AlPO2S2 (P1)
functional: DFT-HSE06
unit cell volume (Z = 1): 117.7 Å³

orthorhombic CaGe2O5
functional: DFT-r2SCAN
unit-cell volume: 347.2 Å³
number of atoms in the cell: 32

cubic LaCoO3
functional: PET-OMat-S (machine-learned potential)
cell volume (5 atoms): 56.60 Å³

RuRh2CoAl4 (R-3m)
functional: GAM
cell volume (hexagonal axes): 312.4 Å³
number of formula units Z: 3

RbBaP (P63/mmc)
functional: DFT-r2SCAN
volume of the conventional unit cell (6 atoms): 196.8 Å³
volume per atom: 32.80 Å³

SnGe4Si (P3m1)
functional: DFT-PBEsol
unit cell volume: 144.8 Å³
number of formula units Z: 1

AlGa3Se4TeS (Pm)
functional: DFT-PBEsol
cell volume V (20 atoms): 553.8 Å³
volume per atom: 27.69 Å³

KNbO2 (R3m)
functional: vdW-DF3-opt2
volume of the conventional unit cell (hexagonal axes, 12 atoms): 151.7 Å³